Computed values

Task: estimate the MACE-MPA-0 (machine-learned potential) result for TiWGe (space group #160) (remark: doubtful: it relaxed to a cell whose proportions differ from the given one's by over 8%).
Answer: unit cell volume (hexagonal axes) 143.3 Å³ and number of formula units Z 3

Q: What does PBEsol give for NbTiN2 (space group P4/mmm)?
A: The unit cell volume is 39.80 Å³, the number of formula units Z is 1 and the volume per atom is 9.950 Å³.

Task: estimate the r2SCAN result for Pb4CdS5 (space group #166).
Answer: unit cell volume (hexagonal axes, Z = 3) 758.4 Å³ and volume per atom 25.28 Å³

Q: What does r2SCAN+rVV10 give for La5CSe4 (space group #79)?
A: The unit cell volume is 536.4 Å³, the number of formula units Z is 2 and the volume per atom is 26.82 Å³.

Task: estimate the PBEsol result for KTiZr2O6 (space group #38).
Answer: unit cell volume 278.2 Å³, number of atoms in the cell 20 and volume per atom 13.91 Å³

Q: What does r2SCAN+rVV10 give for BaFeCu5As2 (space group #123)?
A: The unit cell volume is 152.7 Å³ and the number of atoms in the cell is 9.

Task: estimate the PBEsol result for cubic perovskite potassium nickel trifluoride.
Answer: unit cell volume 62.85 Å³ and number of formula units Z 1

Q: What does MEAM (force field) give for NiCu2 (space group #225)?
A: The unit cell volume (12 atoms) is 163.1 Å³.

Task: estimate the MACE-MPA-0 (machine-learned potential) result for ordered Ta0.25Nb0.75P (space group #47).
Answer: unit cell volume 121.0 Å³ and number of atoms in the cell 8

Task: estimate the PBEsol result for K2H2TeS (space group Cm).
Answer: unit cell volume 288.4 Å³ and number of formula units Z 2

Task: estimate the mBEEF result for CdHg3Se3S (space group #160).
Answer: unit cell volume (hexagonal axes) 687.9 Å³ and number of atoms in the cell 24

Q: What does PBE give for InB3N4 (space group #215)?
A: The unit cell volume (Z = 1) is 65.16 Å³.